Calculated properties

With HSE06, we obtain for ordered LaOBr0.75Cl0.25 (space group No. 38) a calculated least direct gap of 5.43 eV, a density of 5.77 g/cm³ and an energy above competing phases of 6 meV/atom.